Computed values

[r2SCAN] Cu4MnSn (F-43m): states at Fermi level with spin-orbit coupling = 0.15 per eV per atom
[r2SCAN] Ba3Au2Zn4 (C2/m): states at Fermi level with spin-orbit coupling = 0.59 per eV per atom
[r2SCAN] GeLa2NiPt6 (C2/m): states at Fermi level with spin-orbit coupling = 0.43 per eV per atom
[r2SCAN] C4TaTi5 (C2/m): states at Fermi level with spin-orbit coupling = 0.40 per eV per atom, cohesive energy with spin-orbit coupling = 6.94 eV/atom
[r²SCAN+rVV10] Bi4PdPtSr2 (Amm2): states at Fermi level with spin-orbit coupling = 0.36 per eV per atom
[r2SCAN] AgSnSr2 (Fm-3m): states at Fermi level with spin-orbit coupling = 0.61 per eV per atom
[r2SCAN] GePt8 (I4/mmm): states at Fermi level with spin-orbit coupling = 1.00 per eV per atom
[r2SCAN] Pt4Ru (I4/m): states at Fermi level with spin-orbit coupling = 1.21 per eV per atom, cohesive energy with spin-orbit coupling = 5.33 eV/atom
[r2SCAN] CoHfSi2 (Immm): states at Fermi level with spin-orbit coupling = 0.48 per eV per atom, cohesive energy with spin-orbit coupling = 5.64 eV/atom
[r2SCAN] G-phase Hf6Ni16Si7: states at Fermi level with spin-orbit coupling = 0.50 per eV per atom, cohesive energy with spin-orbit coupling = 5.68 eV/atom
[r2SCAN] Mg2RuSn (P63/mmc): states at Fermi level with spin-orbit coupling = 0.53 per eV per atom
[r²SCAN+rVV10] Br10NaPu4 (I4/m): states at Fermi level with spin-orbit coupling = 0.94 per eV per atom